Computed values

Compound; Space group; Case; Method; Result
Ag2HgF4; P43212; -; a learned potential, harmonic, on a structure that the potential relaxed and DFT didn't; "lowest Γ-point optical phonon frequency from a machine-learned potential (negative if imaginary) 6 cm^-1; ML-potential frequency of the top Gamma-point phonon excluding the LO shift 465 cm^-1; lowest cell-doubling zone-boundary phonon frequency (MLIP, imaginary modes shown as negative) 9 cm^-1; MLIP minimum phonon frequency ω_min (negative if imaginary, otherwise 0) 0 cm^-1; maximum phonon frequency (machine-learning potential) 493 cm^-1; average phonon frequency from a machine-learning interatomic potential 168 cm^-1"
Sc3Mg2In; P-3m1; element: Mg; a learned potential, harmonic, on a structure that the potential relaxed and DFT didn't; "lowest Γ-point optical phonon frequency from a machine-learned potential (negative if imaginary) 98 cm^-1; ML-potential frequency of the top Gamma-point phonon excluding the LO shift 268 cm^-1; lowest cell-doubling zone-boundary phonon frequency (MLIP, imaginary modes shown as negative) 52 cm^-1; MLIP minimum phonon frequency ω_min (negative if imaginary, otherwise 0) 0 cm^-1; maximum phonon frequency (machine-learning potential) 286 cm^-1; average phonon frequency from a machine-learning interatomic potential 174 cm^-1"
MgHfGe; Pnma; element: Ge; a learned potential, harmonic, on a structure that the potential relaxed and DFT didn't; "lowest Γ-point optical phonon frequency from a machine-learned potential (negative if imaginary) 89 cm^-1; ML-potential frequency of the top Gamma-point phonon excluding the LO shift 332 cm^-1; lowest cell-doubling zone-boundary phonon frequency (MLIP, imaginary modes shown as negative) 52 cm^-1; MLIP minimum phonon frequency ω_min (negative if imaginary, otherwise 0) 0 cm^-1; maximum phonon frequency (machine-learning potential) 335 cm^-1; average phonon frequency from a machine-learning interatomic potential 183 cm^-1"
LiIO2F2; Cmcm; -; a learned potential, harmonic, on a structure that the potential relaxed and DFT didn't; "lowest Γ-point optical phonon frequency from a machine-learned potential (negative if imaginary) -94 cm^-1; ML-potential frequency of the top Gamma-point phonon excluding the LO shift 886 cm^-1; lowest cell-doubling zone-boundary phonon frequency (MLIP, imaginary modes shown as negative) -102 cm^-1; MLIP minimum phonon frequency ω_min (negative if imaginary, otherwise 0) -102 cm^-1; maximum phonon frequency (machine-learning potential) 933 cm^-1"